{"formula": "lithium lead oxide (Li6Pb2O7)", "sg": "P-1", "xc": "r2SCAN", "distance to the next valence band [eV]": 0.01}
{"formula": "GeSnSe (Ge fraction 0.896)", "sg": "Pnma", "case": "configurationally random alloy", "xc": "HSE06", "gaps to the conduction edge at other points (near k = (0, 0.32, 0)) [eV]": 1.45, "gaps to the conduction edge at other points (near k = (0, 0, 0.16)) [eV]": 1.51, "gaps to the conduction edge at other points (near k = (0, 0.43, 0.1)) [eV]": 1.53, "gaps to the conduction edge at other points (near k = (0, 0.31, 0.23)) [eV]": 1.54, "gaps to the conduction edge at other points (near k = (0, 0.22, 0)) [eV]": 1.73, "gaps to the conduction edge at other points (near k = (0, 0, 0.33)) [eV]": 1.79}
{"formula": "laurionite-type Pb(OH)Br", "xc": "r2SCAN", "highest phonon frequency [cm-1]": 3739, "highest longitudinal phonon frequency at gamma [cm-1]": 3739, "mean phonon frequency [cm-1]": 522, "Debye temperature of the mean phonon frequency [K]": 1001, "widest phonon gap [cm-1]": 3041, "zero point energy [meV/atom]": 97.1}
{"formula": "intermetallic ScRh3In2", "sg": "P-3m1", "xc": "r2SCAN", "remark": "metallic, and in good metals electrons carry most of the heat", "bulk over shear modulus": 2.53, "longitudinal sound speed [km/s]": 5.08, "transverse sound speed [km/s]": 2.58, "mean sound speed [km/s]": 2.90, "Debye temperature [K]": 340, "minimum lattice thermal conductivity [W/(m K)]": 0.88}
{"formula": "lanthanum palladium copper antimonide (La2Pd4CuSb3)", "sg": "P-4m2", "xc": "r2SCAN", "unscreened plasma energy of free electrons [eV]": 3.48, "least unscreened plasma energy over polarisations [eV]": 2.08, "lowest plasmon [eV]": 12.62, "sunlight absorbed by an opaque piece [%]": 48, "daylight through a 10 nm film [%]": 31, "width of hyperbolic range [eV]": 0.00}
{"formula": "Tl3AsSe3", "sg": "R3m", "case": "under 1.5 GPa", "xc": "HSE03", "lowest optical phonon at the zone centre (negative if imaginary) [cm⁻¹]": 16.17}
{"formula": "sodium cobalt protactinium oxide (NaCoPaO4)", "sg": "Imma", "xc": "r2SCAN+U", "theoretical band gap [eV]": 3.10}
{"formula": "NaTlB2Cl8", "sg": "R-3", "xc": "r2SCAN+rVV10", "nearest neighbours (B–Cl) [Å]": 1.85, "nearest neighbours (Na–Cl) [Å]": 2.82, "nearest neighbours (Tl–Cl) [Å]": 3.39}